Computed values

compound; symmetry; theory; volume of the conventional unit cell [Å³]; number of atoms in the cell
scandium titanium zinc nitride (Sc2TiZnN); P4/mmm, no. 123; r²SCAN; 78.45; 5